{"compound": "CaMn₂O(PO₄)₂", "space_group": "Pnma", "method": "r²SCAN+U", "magnetic moment [μB per atom]": 0.57}